compound, functional, net magnetic moment [μB/formula unit]
full-Heusler Co2FeSi, r²SCAN+rVV10, 5.98